* amorphous Hf₀.₇La₀.₂₃Al₀.₀₇O₀.₈₆₈N₀.₆₅₅: r2SCAN+rVV10 (remark: a learned potential made the glass) material density 8.55 g/cm^3